Calculated properties

According to PET-OMAD-S (machine-learned potential), RhYTe (space group F-43m, #216) has a unit-cell volume (Z = 4) of 267.7 Å³.